Computed values

GeScTe (P4/nmm, no. 129) by r2SCAN -> Ge quadrupolar coupling constant CQ (absolute value) 65.7 MHz, highest-frequency Ge NQR line 10.9 MHz, Vzz at the Te nucleus 13.5 ×10²¹ V/m², asymmetry parameter of the electric field gradient at Te 0.00
La-Y-Bi compound LaYBi2 (R-3m, no. 166) by HSE12 -> wavenumber of the lowest-lying optical phonon at the Brillouin zone centre (negative if imaginary) 84.45 cm⁻¹
vanadium tin antimonide VSnSb (Fmmm, no. 69) by r2SCAN -> Vzz at the Sb nucleus 13.5 ×10²¹ V/m², asymmetry parameter of the electric field gradient at Sb 0.96, Sb quadrupolar coupling constant CQ (absolute value) 177 MHz, highest-frequency Sb NQR line 47.2 MHz
rubidium neodymium thulium oxide Rb3NdTm2O6 (C2/m, no. 12) by r2SCAN -> mean atomic volume 17.2 A^3/atom
cesium potassium plutonium oxide Cs2KPu3O12 (R-3m, no. 166) by r2SCAN -> effective mass of electrons in the (001) plane 1.5 m_e
Ir-Pt-Au compound IrPt2Au (R-3m, no. 166) by HSE06 -> calculated band gap 0.00 eV
monoclinic gallium sesquioxide, 300 K by r2SCAN -> lattice thermal conductivity (kL) 17 W/mK, kL (no isotope scattering) 18 W/mK, lattice thermal conductivity at a grain size of 100 nm 9.8 W/mK, lattice thermal diffusivity 6.0 mm²/s, volumetric heat capacity at constant volume 2.89 MJ/(m³ K), heat-capacity-weighted phonon–phonon linewidth in per cent of frequency 1.3; vs observed: thermal conductivity 21 W/(m K) (β)
barium aluminum oxide Ba2Al2O5 (Imma, no. 74), substitutional Cr on the Al site, 4e site at (0, 0.25, 0.07), most favorable growth conditions for the defect by r2SCAN with HSE06 band edges (remark: The perfect crystal gains by a distortion that a defect or a carrier set off in another calculation, so it is probably unstable at 0 K, and these numbers are for the undistorted form) -> ΔHf (EF = E_VBM + Eg/2) 0.65 eV
Al4SnS7 (Pmn21), at 600 K by r2SCAN -> intragranular κ_lat along the a axis (grain size 100 nm) 1.0 W/mK, lattice thermal conductivity along the b axis within a single 100 nm grain 1.2 W/mK, intragranular κ_lat along the c axis (grain size 100 nm) 1.6 W/mK
O8ScSe2V (P2_1/c, no. 14) by r2SCAN -> electron polaron coupling constant α 8.75, hole Fröhlich coupling constant 4.15, polaron binding energy Ep (holes) 290 meV, average longitudinal optical (LO) phonon energy 65 meV
amorphous Zr79Si21 oxide by r2SCAN+rVV10 (remark: a learned potential made the glass; this method failed its lab check; its conductivities tend to be low) -> thermal conductivity at 100 K from Allen-Feldman theory 0.465 W/mK, thermal conductivity at 150 K from Allen-Feldman theory 0.655 W/mK, thermal conductivity at 200 K from Allen-Feldman theory 0.788 W/mK, thermal conductivity at 250 K from Allen-Feldman theory 0.881 W/mK, thermal conductivity at 400 K from Allen-Feldman theory 1.03 W/mK, thermal conductivity at 500 K from Allen-Feldman theory 1.08 W/mK
zirconium molybdenum germanide ZrMoGe (Pnma, no. 62), neutral missing Ge atom, Ge-rich by r2SCAN -> defect formation energy without geometry optimisation 4.02 eV, total magnetic moment change ΔM 0.0 Bohr magnetons
hafnium zirconium oxide HfZr3O8 (P1, no. 1), substitutional Nb on the Hf site by r2SCAN with HSE06 band edges -> PL band width W(300 K) for hole capture by the 0 state 0.63 eV
cubic strontium tin oxide, n-type carriers by r2SCAN + SOC -> Seebeck coefficient at 900 K and a carrier concentration of 1e+18 cm⁻³ -448 μV K⁻¹, Seebeck coefficient at 900 K and a carrier concentration of 1e+19 cm⁻³ -255 μV K⁻¹, Seebeck coefficient at 900 K and a carrier concentration of 1e+20 cm⁻³ -95 μV K⁻¹
Ho5Sb3 (P63/mcm) by r2SCAN+rVV10 -> 11 component of the elastic stiffness tensor in Voigt notation 146 GPa, 12 component of the elastic stiffness tensor in Voigt notation 64.4 GPa, 13 component of the elastic stiffness tensor in Voigt notation 35.0 GPa, 33 component of the elastic stiffness tensor in Voigt notation 133 GPa, 44 component of the elastic stiffness tensor in Voigt notation 41.0 GPa
niobium platinum germanide NbPtGe (Pnma, no. 62) by optB88-vdW (remark: doubtful: it includes the strain energy of another functional's geometry) -> formation energy from the elements -0.41 eV per atom